Computed values

crystal & method & magnetic-ion contribution to the states at the poorer edge of that gap [%] \\
\hline
rutile-type NiF₂ & r2SCAN+DMFT at 600 K & 79 \\